With DFT (PBE), we obtain for UTc2Sn (space group P63/mmc) a cell volume V (8 atoms) of 161.9 Å³.